{"compound": "RuCo", "space_group": "Pmma", "method": "DFT-r2SCAN", "volume of the conventional unit cell [Å³]": 48.27, "number of atoms in the cell": 4}
{"compound": "CsRbKSb", "space_group": "F-43m", "method": "DFT-PBEsol", "volume of the conventional unit cell (Z = 4) [Å³]": 646.1}
{"compound": "MoSTe", "space_group": "R3m", "method": "SevenNet-0+D3(BJ) (machine-learned potential)", "cell volume V (hexagonal axes) [Å³]": 181.6, "number of atoms in the cell": 9, "volume per atom [Å³]": 20.18}
{"compound": "NbS2Cl2", "space_group": "P-1", "method": "r2SCAN+D4", "cell volume (10 atoms) [Å³]": 223.8}
{"compound": "Li2TlAsI6", "space_group": "R-3", "method": "DFT-r2SCAN", "unit cell volume (hexagonal axes) [Å³]": 1141, "number of formula units Z": 3, "volume per atom [Å³]": 38.05}
{"compound": "Ti5Se4", "space_group": "I4/m", "method": "DFT-r2SCAN", "unit-cell volume (18 atoms) [Å³]": 332.3}
{"compound": "Pu3Al", "space_group": "Pm-3m", "method": "DFT-r2SCAN", "unit-cell volume [Å³]": 100.2, "number of formula units Z": 1}
{"compound": "Ti3Cu", "space_group": "P4/mmm", "method": "DFT-r2SCAN", "cell volume (Z = 1) [Å³]": 64.08}
{"compound": "AgSbSeTe", "space_group": "P3m1", "method": "DFT-PBE", "unit cell volume [Å³]": 107.7, "number of formula units Z": 1, "volume per atom [Å³]": 26.93}
{"compound": "FeNb2O6", "space_group": "C2/m", "method": "DFT-PBEsol", "unit cell volume (18 atoms) [Å³]": 217.8}
{"compound": "BaMnS2", "space_group": "Cmcm", "method": "r2SCAN+rVV10", "volume of the conventional unit cell [Å³]": 398.7, "number of atoms in the cell": 16, "volume per atom [Å³]": 24.92}
{"compound": "Cu3MnO5", "space_group": "C2221", "method": "DFT-r2SCAN", "unit-cell volume (Z = 4) [Å³]": 344.9, "volume per atom [Å³]": 9.580}
{"compound": "B2 FeCo", "space_group": "Pm-3m", "method": "DFT-PBE", "unit-cell volume [Å³]": 22.94, "number of formula units Z": 1, "volume per atom [Å³]": 11.47}
{"compound": "FrPbAs", "space_group": "R3m", "method": "r2SCAN+rVV10", "unit-cell volume (hexagonal axes, Z = 3) [Å³]": 342.8}
{"compound": "K2AuBr4", "space_group": "P4/mmm", "method": "DFT-r2SCAN", "unit cell volume [Å³]": 239.9, "number of atoms in the cell": 7}
{"compound": "Hf3TiPd2", "space_group": "P4mm", "method": "DFT-r2SCAN", "volume of the conventional unit cell (6 atoms) [Å³]": 110.7}
{"compound": "MgZn3TeSe3", "space_group": "Pm", "method": "AM05", "unit cell volume [Å³]": 199.7, "number of atoms in the cell": 8}
{"compound": "Ta3W5", "space_group": "I-4m2", "method": "DFT-PBEsol", "unit-cell volume [Å³]": 260.4, "number of atoms in the cell": 16}
{"compound": "Sr2HfTiO6", "space_group": "P4/mmm", "method": "PET-MAD-S 1.6 (machine-learned potential)", "conventional cell volume (10 atoms) [Å³]": 129.3, "volume per atom [Å³]": 12.93}
{"compound": "TaNi4", "space_group": "R-3m", "method": "PET-OMat-S (machine-learned potential)", "unit cell volume (hexagonal axes, 15 atoms) [Å³]": 188.3}
{"compound": "TiTa4W5", "space_group": "P4/mmm", "method": "DFT-PBEsol", "cell volume (10 atoms) [Å³]": 163.3, "volume per atom [Å³]": 16.33}
{"compound": "Ta9IrSb2", "space_group": "P42/mmc", "method": "r2SCAN+rVV10", "unit cell volume [Å³]": 426.5, "number of formula units Z": 2, "volume per atom [Å³]": 17.77}
{"compound": "GdGaO3", "space_group": "R3c", "method": "DFT-PBEsol", "volume of the unit cell (hexagonal axes, 30 atoms) [Å³]": 337.4, "volume per atom [Å³]": 11.25}
{"compound": "NiPt2Fe", "space_group": "P4/mmm", "method": "DFT-r2SCAN", "cell volume V (Z = 1) [Å³]": 54.09}